Simulation summary

C2HK5N4 [P4/ncc, #130] was studied in r²SCAN+rVV10 shifted to the HSE06 gap, where its long-wavelength refractive index equals 1.68, its ion-clamped dielectric constant equals 2.81, its refractive index at a wavelength of 589 nm equals 1.71, its long-wavelength birefringence equals 0.221, its birefringence (λ = 589 nm) equals 0.243 and its Abbe number equals 31.
NbGe2 [I4/mmm] (-1.5% biaxial strain in the (001) plane) was studied in DFT (PBEsol), where its DOS within ~0.2 eV of EF equals 0.294 states/eV per atom, its mean Fermi speed equals 7.014 10⁵ m/s, its E_strained − E_unstrained equals 8.502 meV per atom and its ⟨σ∥⟩ (tension positive) equals -5.431 GPa.
Mn2NiAl3 [P4/mmm, #123] was studied in LAK, where its DOS within ~0.2 eV of EF equals 0.441 states/eV per atom, its spin polarisation in the vicinity of the Fermi level equals -8.30 % and its maximum local spin moment equals 2.809 μB.
Within r2SCAN meta-GGA, Sc4Rh2Cu [R-3m, #166] is found to have an elastic modulus c11 of 151 GPa, an elastic modulus c12 of 84.7 GPa, an elastic modulus c13 of 86.1 GPa, an elastic modulus c33 of 140 GPa, an elastic modulus c44 of 47.9 GPa and an elastic modulus c14 of 14.5 GPa.
Within r²SCAN+rVV10, KTh2Se6 [Immm, #71] is found to have an intensity reflection coefficient at 450 nm of 23 %, an intensity reflection coefficient at 550 nm of 29 %, an intensity reflection coefficient at 633 nm of 34 % and an intensity reflection coefficient at 650 nm of 34 %.
LiSmSn [P63mc] was studied in r2SCAN meta-GGA, where its ρλ figure of merit along the worst transport axis equals 81.8 ×10⁻¹⁶ Ω m².
Within r²SCAN+U+rVV10, RbBiVI6 [P312, #149] is found to have a spacing between the uppermost valence band and the next one of like spin of 0.00 eV.
TiW2Mn [F-43m, #216] was studied in r2SCAN meta-GGA, where its color coordinate L* equals 82, its a* (CIELAB colour) equals 0.00, its CIELAB b* equals 6 and its C* (CIELAB color) equals 6.
Within r2SCAN meta-GGA, La3ScZn4 [P4/mmm, #123] is found to have a volume-normalised absorption cross-section of a small spherical particle in water over 400–700 nm of 19 μm²/μm³ and a volume-normalised absorption cross-section of a small spherical particle in water over 700–1350 nm of 4.6 μm²/μm³.
Within r2SCAN meta-GGA, Pb2ZrTiO6 [P4mm, #99] is found to have an electric field gradient Vzz at Ti of 2.00 ×10²¹ V/m², a (Vxx − Vyy)/Vzz at the Ti site of 0.00, a magnitude of the Ti quadrupole coupling constant of 11.9 MHz and a maximum titanium nuclear quadrupole resonance (NQR) frequency of 2.56 MHz.
Cs2KRbS2 [P-4m2, #115] was studied in HSE03+SOC, where its lowest optical-branch frequency at the BZ center (negative for an imaginary mode) equals 38.19 1/cm.
Within a dielectric-dependent hybrid+SOC, the KNbO3/Ba0.5Pb0.5Sn0.25Ti0.75O3 heterojunction, (001) orientation, at the in-plane lattice constant of La0.5Y0.5ScO3 (remark: this method failed a lab check: barrier for electrons) is found to have an electron barrier from KNbO3 into Ba0.5Pb0.5Sn0.25Ti0.75O3 of 0.387 eV.